amorphous Si83La17 oxide; r2SCAN+rVV10 (remark: a learned potential made the glass); phonon heat capacity Cv(100 K) in the harmonic approximation 0.229 kJ/(kg K); phonon heat capacity Cv(150 K) in the harmonic approximation 0.345 kJ/(kg K); phonon heat capacity Cv(200 K) in the harmonic approximation 0.440 kJ/(kg K); phonon heat capacity Cv(250 K) in the harmonic approximation 0.518 kJ/(kg K); phonon heat capacity Cv(300 K) in the harmonic approximation 0.584 kJ/(kg K); phonon heat capacity Cv(400 K) in the harmonic approximation 0.682 kJ/(kg K)
LiUCl5 (C2/c); r2SCAN+U; U 6d PDOS per atom integrated over occupied states 2.1; U 5f PDOS per atom integrated over occupied states 2.7; occupied U 5f band center relative to the valence band maximum -0.82 eV; Cl 3p PDOS per atom integrated over occupied states 5.4; occupied Cl 3p band center relative to the valence band maximum -2.33 eV
KPuO4 (C2/c); r²SCAN; energy above the ground-state hull 30 meV/atom; cohesive energy 4.97 eV per atom; theoretical density 6.00 g/cm3; ΔEf with SOC -2.470 eV per atom
Pd7SnSi2 (I4/mmm); r²SCAN; hyperbolic bandwidth 0.00 eV; interband ε2 averaged over 800–2500 nm 30
Sr3Cu8Sn4 (P6_3mc); r²SCAN; formation energy per atom -0.28 eV per atom
Rh18Zn11B8 (P4/mbm); r²SCAN; bare plasma frequency ωpl 3.44 eV; square root of the mean-square Fermi velocity 4.60 ×10⁵ m/s; product of resistivity and mean free path 20.1 ×10⁻¹⁶ Ω m²; ωp,min 1.87 eV; Drude plasma energy (maximum over directions) 5.33 eV; product of bulk resistivity and mean free path (ρ0λ) along the optimal axis 8.56 ×10⁻¹⁶ Ω m²
CeAuIn (P-62m); r²SCAN; bare plasma frequency ωpl 2.62 eV; square root of the mean-square Fermi velocity 3.70 ×10⁵ m/s; product of resistivity and mean free path 27.9 ×10⁻¹⁶ Ω m²; ωp,min 1.97 eV; Drude plasma energy (maximum over directions) 3.59 eV; product of bulk resistivity and mean free path (ρ0λ) along the optimal axis 15.4 ×10⁻¹⁶ Ω m²
AgMnCl5 (Cc); r2SCAN+U+rVV10; Néel temperature TN 70 K; mean-field estimate of the ordering temperature 128 K; Weiss temperature θW -120 K
thallium oxychloride (Pmmn); LDA; calculated Eg^dir 0.974 eV
CaGe2O5 (Pbam), neutral Ca vacancy, Ca-rich; r²SCAN; change in total magnetization 0.0 μ_B
lithium aluminum disulfide (I-42d); revM06; mean atomic volume 19.6 A^3/atom
Mn2NbV3O12 (P1); r2SCAN+U; mean Mn Bader volume 10.1 Å^3; mean Nb Bader volume 9.5 Å^3; mean V Bader volume 6.6 Å^3; mean O Bader volume 13.3 Å^3